Calculated properties

Calculations on WRe2 (space group P63/mmc) with optB86b-vdW yield a total moment μ_tot of 0.00 μB per formula unit.
With HSE, we obtain for melilite-type Sr2MgGe2O7 a net moment per formula unit of 0.00 μB.
Calculations on trigonal Mn7Pt2I14 (space group #147) with r2SCAN+U+rVV10 (remark: the magnetic order is undecided) yield a magnetic moment of 5.00 μB per formula unit.
With HSE, we obtain for tetragonal CuCoC4N4Se4 (space group #82) (remark: another spin order may be lower) a total magnetic moment of 4.00 μB per formula unit.
Calculations on Sr3Ni7N4 (space group Immm) with r²SCAN yield a net magnetic moment of 0.00 μB/formula unit.
With r²SCAN, we obtain for Zr2Cu3 (space group I4/mmm) (remark: the magnetic order is undecided) a total spin moment per formula unit of 0.00 μB.
With r2SCAN+rVV10, we obtain for tetragonal HfFeAs2 (space group #129) (remark: the magnetic order is undecided) a magnetic moment of 0.00 μB/formula unit.
With r²SCAN, we obtain for orthorhombic W2TcIr (space group #25) a net moment m per formula unit of 0.00 Bohr magnetons.
Calculations on trigonal GaNb3N6 (space group #164) with r²SCAN (remark: the magnetic order is undecided) yield a total spin moment per formula unit of 0.18 μB.
Calculations on tetragonal HgAu2O4 (space group #88) with r²SCAN yield a total magnetic moment per formula unit of 0.00 μB.
Calculations on Ti4CrAlC2 (space group P-6m2) with HISS (remark: another spin order may be lower) yield a total magnetic moment per formula unit of 2.18 μB.
Calculations on SrNbO3 (space group I4/mcm) with r²SCAN yield a total magnetic moment per formula unit of 0.00 μB.